With r2SCAN, we obtain for MgPd5In4 (P4/mmm) a bare Drude plasma energy of 7.33 eV, a smallest eigenvalue of the unscreened plasma frequency tensor of 6.63 eV, a ħω of the lowest plasmon of 11.61 eV, a −Re(ε)/Im(ε) at a wavelength of 633 nm of 1.2, a solar absorptivity of the opaque material of 28 % and a luminous transmittance of a 10 nm thick film of 52 %.
With r2SCAN, we obtain for hexagonal LuAuIn (P-62m) a bare Drude plasma energy of 3.73 eV, a smallest eigenvalue of the unscreened plasma frequency tensor of 1.99 eV, a ħω of the lowest plasmon of 12.82 eV, a −Re(ε)/Im(ε) at a wavelength of 633 nm of 0.18, a solar absorptivity of the opaque material of 41 % and a luminous transmittance of a 10 nm thick film of 23 %.
Calculations on cubic IrPdCuSn (F-43m) with r2SCAN yield a bare Drude plasma energy of 6.17 eV, a ħω of the lowest plasmon of 13.81 eV, a −Re(ε)/Im(ε) at a wavelength of 633 nm of 0.30, a solar absorptivity of the opaque material of 38 %, a luminous transmittance of a 10 nm thick film of 33 % and a mean imaginary part of the interband dielectric function from 800 to 2500 nm of 22.
Calculations on YPt3Si (P4mm) with r2SCAN yield a bare Drude plasma energy of 4.97 eV, a smallest eigenvalue of the unscreened plasma frequency tensor of 4.52 eV, a ħω of the lowest plasmon of 8.28 eV, a −Re(ε)/Im(ε) at a wavelength of 633 nm of 0.36, a solar absorptivity of the opaque material of 39 % and a luminous transmittance of a 10 nm thick film of 24 %.
With r2SCAN, we obtain for HfTi3Pd2 (P4mm) a bare Drude plasma energy of 4.23 eV, a smallest eigenvalue of the unscreened plasma frequency tensor of 3.42 eV, a ħω of the lowest plasmon of 12.39 eV, a −Re(ε)/Im(ε) at a wavelength of 633 nm of 0.33, a solar absorptivity of the opaque material of 39 % and a luminous transmittance of a 10 nm thick film of 20 %.
With r2SCAN, we obtain for orthorhombic Zr5Ru6Ga (Immm) a bare Drude plasma energy of 3.65 eV, a smallest eigenvalue of the unscreened plasma frequency tensor of 3.41 eV, a ħω of the lowest plasmon of 13.31 eV, a solar absorptivity of the opaque material of 47 %, a luminous transmittance of a 10 nm thick film of 20 % and a hyperbolic window width of 0.00 eV.
Calculations on tetragonal HfNbRu2 (P4/mmm) with r2SCAN yield a bare Drude plasma energy of 5.15 eV, a smallest eigenvalue of the unscreened plasma frequency tensor of 4.99 eV, a ħω of the lowest plasmon of 17.55 eV, a solar absorptivity of the opaque material of 42 %, a luminous transmittance of a 10 nm thick film of 16 % and a hyperbolic window width of 0.00 eV.
Calculations on tetragonal Zr2Pt9Ag (P4/mmm) with r2SCAN yield a bare Drude plasma energy of 4.35 eV, a smallest eigenvalue of the unscreened plasma frequency tensor of 3.77 eV, a solar absorptivity of the opaque material of 40 %, a luminous transmittance of a 10 nm thick film of 10 %, a hyperbolic window width of 0.00 eV and a mean imaginary part of the interband dielectric function from 800 to 2500 nm of 29.
With r2SCAN, we obtain for rhombohedral Ni3Co3Te8 (R-3m) a bare Drude plasma energy of 3.02 eV, a smallest eigenvalue of the unscreened plasma frequency tensor of 2.91 eV, a ħω of the lowest plasmon of 18.28 eV, a solar absorptivity of the opaque material of 45 %, a luminous transmittance of a 10 nm thick film of 26 % and a hyperbolic window width of 0.00 eV.
With r2SCAN, we obtain for LaAu3In7 (R-3c) a bare Drude plasma energy of 3.44 eV, a smallest eigenvalue of the unscreened plasma frequency tensor of 2.16 eV, a ħω of the lowest plasmon of 11.08 eV, a −Re(ε)/Im(ε) at a wavelength of 633 nm of 0.40, a solar absorptivity of the opaque material of 31 % and a luminous transmittance of a 10 nm thick film of 15 %.
With r2SCAN, we obtain for hexagonal Mg4NiPtIn2 (P-6m2) a bare Drude plasma energy of 5.41 eV, a smallest eigenvalue of the unscreened plasma frequency tensor of 4.02 eV, a ħω of the lowest plasmon of 12.90 eV, a −Re(ε)/Im(ε) at a wavelength of 633 nm of 0.11, a solar absorptivity of the opaque material of 38 % and a luminous transmittance of a 10 nm thick film of 23 %.
Calculations on monoclinic La8AgGa2 (C2/m) with r2SCAN yield a bare Drude plasma energy of 2.22 eV, a smallest eigenvalue of the unscreened plasma frequency tensor of 1.84 eV, a ħω of the lowest plasmon of 10.79 eV, a −Re(ε)/Im(ε) at a wavelength of 633 nm of 0.40, a solar absorptivity of the opaque material of 34 % and a luminous transmittance of a 10 nm thick film of 21 %.
Calculations on rhombohedral V2CTe2 (R-3m) with r²SCAN+rVV10 yield a bare Drude plasma energy of 2.21 eV, a smallest eigenvalue of the unscreened plasma frequency tensor of 0.72 eV, a ħω of the lowest plasmon of 19.90 eV, a solar absorptivity of the opaque material of 50 %, a luminous transmittance of a 10 nm thick film of 30 % and a hyperbolic window width of 0.00 eV.
With r2SCAN, we obtain for tetragonal Mn2Co2Ni2InGa (P-4m2) a bare Drude plasma energy of 5.41 eV, a ħω of the lowest plasmon of 14.59 eV, a −Re(ε)/Im(ε) at a wavelength of 633 nm of 0.01, a solar absorptivity of the opaque material of 45 %, a luminous transmittance of a 10 nm thick film of 26 % and a hyperbolic window width of 0.00 eV.
Calculations on cubic V6RhGe (Pm-3) with r2SCAN yield a bare Drude plasma energy of 2.90 eV, a ħω of the lowest plasmon of 18.33 eV, a −Re(ε)/Im(ε) at a wavelength of 633 nm of 0.31, a solar absorptivity of the opaque material of 33 %, a luminous transmittance of a 10 nm thick film of 13 % and a mean imaginary part of the interband dielectric function from 800 to 2500 nm of 63.
Calculations on orthorhombic Nb4GaC2 (Cmcm) with r2SCAN yield a bare Drude plasma energy of 3.28 eV, a smallest eigenvalue of the unscreened plasma frequency tensor of 2.55 eV, a ħω of the lowest plasmon of 21.37 eV, a solar absorptivity of the opaque material of 44 %, a luminous transmittance of a 10 nm thick film of 23 % and a hyperbolic window width of 0.00 eV.
Calculations on hexagonal TiRhSn (P-62m) with r2SCAN yield a bare Drude plasma energy of 1.41 eV, a ħω of the lowest plasmon of 12.73 eV, a solar absorptivity of the opaque material of 45 %, a luminous transmittance of a 10 nm thick film of 16 % and a mean imaginary part of the interband dielectric function from 800 to 2500 nm of 28.
Calculations on BaIrSi2 (R-3m) with r2SCAN yield a bare Drude plasma energy of 4.41 eV, a smallest eigenvalue of the unscreened plasma frequency tensor of 3.05 eV, a ħω of the lowest plasmon of 12.95 eV, a −Re(ε)/Im(ε) at a wavelength of 633 nm of 0.53, a solar absorptivity of the opaque material of 47 % and a luminous transmittance of a 10 nm thick film of 56 %.
Calculations on Ca2YAl (P4mm) with r2SCAN yield a bare Drude plasma energy of 2.67 eV, a smallest eigenvalue of the unscreened plasma frequency tensor of 2.48 eV, a ħω of the lowest plasmon of 11.07 eV, a −Re(ε)/Im(ε) at a wavelength of 633 nm of 0.76, a solar absorptivity of the opaque material of 38 % and a luminous transmittance of a 10 nm thick film of 43 %.
With r2SCAN, we obtain for orthorhombic SrCu2Ga5 (Immm) a bare Drude plasma energy of 5.53 eV, a smallest eigenvalue of the unscreened plasma frequency tensor of 4.83 eV, a ħω of the lowest plasmon of 13.46 eV, a −Re(ε)/Im(ε) at a wavelength of 633 nm of 0.32, a solar absorptivity of the opaque material of 32 % and a luminous transmittance of a 10 nm thick film of 13 %.
With r2SCAN, we obtain for Mg4RuPtGe2 (P-6m2) a bare Drude plasma energy of 4.66 eV, a smallest eigenvalue of the unscreened plasma frequency tensor of 0.65 eV, a ħω of the lowest plasmon of 16.09 eV, a solar absorptivity of the opaque material of 46 %, a luminous transmittance of a 10 nm thick film of 34 % and a hyperbolic window width of 0.45 eV.
Calculations on orthorhombic ZrTiIr2 (Cmcm) with r2SCAN yield a bare Drude plasma energy of 3.09 eV, a smallest eigenvalue of the unscreened plasma frequency tensor of 1.57 eV, a ħω of the lowest plasmon of 13.38 eV, a solar absorptivity of the opaque material of 45 %, a luminous transmittance of a 10 nm thick film of 18 % and a hyperbolic window width of 0.00 eV.
Calculations on tetragonal ScZrPd6 (P4/mmm) with r2SCAN yield a bare Drude plasma energy of 3.91 eV, a smallest eigenvalue of the unscreened plasma frequency tensor of 3.64 eV, a ħω of the lowest plasmon of 9.19 eV, a solar absorptivity of the opaque material of 45 %, a luminous transmittance of a 10 nm thick film of 8 % and a hyperbolic window width of 0.00 eV.
Calculations on tetragonal CrNi3 (I4/mmm) with r2SCAN yield a bare Drude plasma energy of 3.85 eV, a smallest eigenvalue of the unscreened plasma frequency tensor of 3.30 eV, a ħω of the lowest plasmon of 10.99 eV, a −Re(ε)/Im(ε) at a wavelength of 633 nm of 0.14, a solar absorptivity of the opaque material of 33 % and a luminous transmittance of a 10 nm thick film of 12 %.
Calculations on Rh4SbAs3 (Pm) with r2SCAN yield a bare Drude plasma energy of 2.90 eV, a smallest eigenvalue of the unscreened plasma frequency tensor of 2.45 eV, a ħω of the lowest plasmon of 20.28 eV, a solar absorptivity of the opaque material of 48 %, a luminous transmittance of a 10 nm thick film of 22 % and a hyperbolic window width of 0.00 eV.
With r2SCAN, we obtain for tetragonal Ti3Mo2Pt (P4/mmm) a bare Drude plasma energy of 5.03 eV, a smallest eigenvalue of the unscreened plasma frequency tensor of 4.05 eV, a ħω of the lowest plasmon of 11.11 eV, a −Re(ε)/Im(ε) at a wavelength of 633 nm of 0.34, a solar absorptivity of the opaque material of 35 % and a luminous transmittance of a 10 nm thick film of 21 %.
With r2SCAN, we obtain for orthorhombic Mo2Ir2PtB5 (Imm2) a bare Drude plasma energy of 3.65 eV, a smallest eigenvalue of the unscreened plasma frequency tensor of 2.74 eV, a solar absorptivity of the opaque material of 42 %, a luminous transmittance of a 10 nm thick film of 24 %, a hyperbolic window width of 0.00 eV and a mean imaginary part of the interband dielectric function from 800 to 2500 nm of 44.
Calculations on monoclinic La2SiBC (P21/m) with r2SCAN yield a bare Drude plasma energy of 2.75 eV, a smallest eigenvalue of the unscreened plasma frequency tensor of 2.02 eV, a ħω of the lowest plasmon of 13.10 eV, a solar absorptivity of the opaque material of 56 %, a luminous transmittance of a 10 nm thick film of 40 % and a hyperbolic window width of 0.00 eV.
Calculations on monoclinic La3Ni4Sn2 (C2/m) with r2SCAN yield a bare Drude plasma energy of 2.56 eV, a smallest eigenvalue of the unscreened plasma frequency tensor of 1.90 eV, a ħω of the lowest plasmon of 12.47 eV, a −Re(ε)/Im(ε) at a wavelength of 633 nm of 0.00, a solar absorptivity of the opaque material of 45 % and a luminous transmittance of a 10 nm thick film of 26 %.
With r2SCAN, we obtain for BiScS2 (R-3m) a bare Drude plasma energy of 4.42 eV, a smallest eigenvalue of the unscreened plasma frequency tensor of 0.64 eV, a ħω of the lowest plasmon of 7.32 eV, an onset of interband transitions of 1.32 eV, a solar absorptivity of the opaque material of 54 % and a luminous transmittance of a 10 nm thick film of 40 %.
With r2SCAN, we obtain for tetragonal Mg2IrAu (P4/mmm) a bare Drude plasma energy of 5.92 eV, a smallest eigenvalue of the unscreened plasma frequency tensor of 3.44 eV, a ħω of the lowest plasmon of 14.52 eV, a −Re(ε)/Im(ε) at a wavelength of 633 nm of 0.31, a solar absorptivity of the opaque material of 32 % and a luminous transmittance of a 10 nm thick film of 25 %.
Calculations on orthorhombic MgCoGa3 (Pnma) with r2SCAN yield a bare Drude plasma energy of 3.88 eV, a smallest eigenvalue of the unscreened plasma frequency tensor of 3.16 eV, a ħω of the lowest plasmon of 14.57 eV, a solar absorptivity of the opaque material of 38 %, a luminous transmittance of a 10 nm thick film of 18 % and a hyperbolic window width of 0.00 eV.